Simulation summary

## C36H30N4 (P-1)
r2SCAN+rVV10 results
hole mass along the a-axis: 9.6 m_e

## orthorhombic BaSr2SnS4 (Imma, No. 74)
r2SCAN+rVV10 results
hole mass along the a-axis: 0.67 m_e
effective mass of holes in the b direction: 1.1 m_e
hole effective mass along the c axis: 2.9 m_e

## triclinic As2P (P1, No. 1)
r2SCAN results
m* of holes at 17° from the normal to (001): 0.33 m_e
hole effective mass mh* at 18° from [010]: 0.92 m_e
effective mass of holes at 17° to the a-axis: 1.1 m_e

## monoclinic LaMoBO6 (P21/c, No. 14)
r2SCAN results
effective mass of holes in the b direction: 1.9 m_e
effective mass of holes at 2° to the a-axis: 12 m_e

## orthorhombic GeOSe (I212121, No. 24)
r2SCAN results
effective mass of holes in the b direction: 0.88 m_e
hole effective mass along the c axis: 1.1 m_e
hole mass along the a-axis: 1.3 m_e

## orthorhombic Na5VCl8 (Cmmm, No. 65)
r2SCAN+U+rVV10 results
effective mass of holes in the b direction: 4.3 m_e
hole mass along the a-axis: 6.7 m_e

## monoclinic Na2Y2PaS6 (C2/m, No. 12)
r2SCAN+rVV10 results
effective mass of holes at 12° to the a-axis: 22 m_e
effective mass of holes in the b direction: 44 m_e

## rhombohedral CaMnTi8(PO4)12 (R-3, No. 148)
r2SCAN+U results
hole effective mass in the ab plane: 36 m_e

## trigonal FrPbBiCl6 (P312, No. 149)
r2SCAN+rVV10 results
hole effective mass along the c axis: 10 m_e

## trigonal CsTbSnI6 (P312, No. 149)
r2SCAN+rVV10 results
hole effective mass in the ab plane: 3.0 m_e
hole effective mass along the c axis: 4.9 m_e

## La3AuSiSe7 (P63)
r2SCAN+rVV10 results
hole effective mass in the ab plane: 0.93 m_e
hole effective mass along the c axis: 4.3 m_e

## monoclinic SrFe3O(PO4)3 (P21/m, No. 11)
r2SCAN+U results
effective mass of holes in the b direction: 1.4 m_e
effective mass of holes at 12° to the a-axis: 17 m_e
m* of holes at 12° from the normal to (001): 32 m_e